Calculated properties

1. HfZrO4 [Pc], Ga on Hf's site next to Mg on Hf's site, an ordered alloy: hybrid DFT (HSE06) (remark: the host may rearrange around Ga_Hf–Mg_Hf(0)) total magnetisation (charge state 0) 1 μB